First-principles data

Ni0.85N0.15 glass was studied in r2SCAN (remark: a learned potential made the glass), where its material density equals 8.273 g/cm3 and its per-atom formation energy equals 0.161 eV/atom.
orthorhombic Sr8Au3Si12 (Cmm2) was studied in r2SCAN, where its D_calc equals 4.83 g/cm3, its E_compound − E_competing phases equals 20 meV/atom, its E_coh per atom equals 4.13 eV/atom and its density of states at the Fermi level equals 0.21 per eV per atom.
Within r2SCAN, monoclinic GeSi2O2 (P2) is found to have a D_calc of 3.18 g/cm3, an E_compound − E_competing phases of 59 meV/atom and an E_coh per atom of 5.53 eV/atom.
tetragonal InGa6 (P4/nbm) was studied in r2SCAN, where its D_calc equals 6.46 g/cm3.
Within r²SCAN+rVV10, Al0.78Y0.22Ox glass (remark: a learned potential made the glass) is found to have a material density of 3.61 g/cm3.
monoclinic Fe2Al2Si3 (Pc) was studied in r2SCAN, where its D_calc equals 4.44 g/cm3, its E_compound − E_competing phases equals 114 meV/atom, its E_coh per atom equals 4.50 eV/atom and its density of states at the Fermi level equals 0.28 per eV per atom.
tetragonal CaGa2GeN4 (I-42m) was studied in r2SCAN, where its D_calc equals 5.14 g/cm3, its E_compound − E_competing phases equals 122 meV/atom and its E_coh per atom equals 4.46 eV/atom.
monoclinic Mg6As (P2_1/m) was studied in r2SCAN, where its D_calc equals 2.31 g/cm3, its E_compound − E_competing phases equals 52 meV/atom, its E_coh per atom equals 2.11 eV/atom and its density of states at the Fermi level equals 0.28 per eV per atom.